Computed values

Within vdW-DF, tetragonal VTi2N3 [I4/mmm] is found to have a volume of the conventional unit cell (12 atoms) of 116.1 Å³.
Within PET-MAD-S 1.6 (machine-learned potential), BaNiGe [Pnma] is found to have a cell volume of 305.4 Å³ and a number of formula units Z of 4.